Computed values

[DFT (r2SCAN)] As24O41V2 (P222), (011)-oriented surface: surface ionization potential = 6.09 eV
[hybrid DFT (HSE06)] Mg2CdSe3 (Cc), (101) surface, ending in Mg2CdSe3 over Mg2CdSe3, from the bulk band edges: surface ionization potential = 6.70 eV
[hybrid DFT (HSE06)] Ag2HgSe4Si (I-42m), (001)-oriented surface, a half layer of Ag termination above 2 Se, from the bulk band edges: surface ionization potential = 5.41 eV
[DFT (r2SCAN)] chalcopyrite-ordered GaSb0.5As0.5, (110)-oriented surface: surface ionization potential = 4.92 eV
[LAK] Li2CaI4 (C2/m), (110) surface, 8.6 Å film: surface ionization potential = 6.74 eV
[hybrid DFT (HSE06)] Al10B12Ba8O41 (P-1), (010)-oriented surface, a half layer of Ba2O2 termination above a half layer of Ba2O2 and B, from the bulk band edges: surface ionization potential = 5.60 eV
[hybrid DFT (HSE06)] NaTl2CrCl6 (P-3m1), (10-10) surface, 11.9 Å film: surface ionization potential = 7.43 eV
[r2SCAN+U] Cu3Fe4V6O24 (P1), (01-1) surface, ending in O over half a plane of Cu2O2 and VO2, from the bulk band edges: surface ionization potential = 6.91 eV
[DFT (r2SCAN)] Ge(TeO3)2 (P21/c), (001) surface, ending in O over Te, from the bulk band edges: surface ionization potential = 7.54 eV
[DFT (r2SCAN)] normal spinel zinc iron oxide, (310)-oriented surface: surface ionization potential = 5.60 eV
[DFT (r2SCAN)] MgP4 (P21/c), (100) surface: surface ionization potential = 4.20 eV
[hybrid DFT (HSE06)] La4Cu3MoO12 (P21/m), (001) surface, ending in O over La2MoO5, from the bulk band edges: surface ionization potential = 6.50 eV
[hybrid DFT (HSE06)] wurtzite manganese monoselenide, (11-20)-oriented surface, MnSe termination above MnSe, from the bulk band edges: surface ionization potential = 6.60 eV
[DFT (r2SCAN)] BeLi2O2 (Ibam), (121)-oriented surface: surface ionization potential = 4.88 eV
[hybrid DFT (HSE06)] F5SbSr (Pbcm), (100)-oriented surface, 2 F termination above Sb, from the bulk band edges: surface ionization potential = 7.95 eV
[hybrid DFT (HSE06)] Pd(NO3)2 (P21/c), (10-1) surface, ending in half a plane of O over N, O, half a plane of O, half a plane of O, Pd, N, O, half a plane of O and 2 O, from the bulk band edges: surface ionization potential = 8.21 eV
[DFT (LDA)] ordered Ga0.4Al0.6Sb (I-4m2), (100)-oriented surface, 8.7 Å thin film: surface ionization potential = 4.90 eV
[hybrid DFT (HSE06)] ordered In0.5Ga0.5N (Pmc2_1), (100)-oriented surface, GaN termination above InN, from the bulk band edges: surface ionization potential = 6.53 eV
[hybrid DFT (HSE06)] La4PdO7 (C2/m), (20-1) surface, ending in O over La, from the bulk band edges: surface ionization potential = 5.32 eV
[r2SCAN+rVV10] ordered AgGaTe1.5S0.5 (C2), (001)-oriented surface, Te termination above Ga, from the bulk band edges: surface ionization potential = 5.38 eV
[r2SCAN+rVV10] AlBiS3 (P2_1/c), (001)-oriented surface, S termination above Al, from the bulk band edges: surface ionization potential = 6.13 eV
[hybrid DFT (HSE06)] CoNbO4 (C2/m), (010)-oriented surface, CoNbO4 termination above CoNbO4, from the bulk band edges: surface ionization potential = 7.57 eV
[DFT (r2SCAN)] Ag2CdGeS4 (Pna21), (110) surface, ending in S over Ag3GeS, from the bulk band edges: surface ionization potential = 6.16 eV
[hybrid DFT (HSE06)] AgCaO4V (Pnma), (010)-oriented surface, O termination above CaAgVO2, from the bulk band edges: surface ionization potential = 7.13 eV
[hybrid DFT (HSE06)] cubic K2O3Sn2, (211)-oriented surface, O (out of KSnO) termination above Sn, from the bulk band edges: surface ionization potential = 3.37 eV
[DFT (r2SCAN)] banalsite (Al4BaNa2O16Si4) (Iba2), (100)-oriented surface, O (out of AlO3) termination above Si, AlO2 (out of AlO3) and 2 O, from the bulk band edges: surface ionization potential = 8.40 eV
[HISS] Pb7S5Se2 (P-1), (110) surface, 8.2 Å film: surface ionization potential = 5.30 eV
[r2SCAN-L] STeW, neutral tellurium-on-tungsten antisite defect (12-fold site) in a sheet, 36-atom supercell: ionization potential = 4.75 eV
[hybrid DFT (HSE06)] Rb2U2O7 (rubidium diuranate) (P2_1/c), (010)-oriented surface, 2 O termination above RbUO, from the bulk band edges: surface ionization potential = 5.23 eV
[hybrid DFT (HSE06)] AlBa2O6Sb (Fm-3m), (100)-oriented surface, AlSbO4 termination above Ba2O2, from the bulk band edges: surface ionization potential = 7.32 eV
[r2SCAN+rVV10] BNO10Pb6 (Pmmn), (010)-oriented surface, Pb termination above Pb and 2 O, from the bulk band edges: surface ionization potential = 4.94 eV
[DFT (r2SCAN)] CaO6SnTe (P-31c), (0001)-oriented surface, a half layer of Ca termination above 3 O, from the bulk band edges: surface ionization potential = 5.89 eV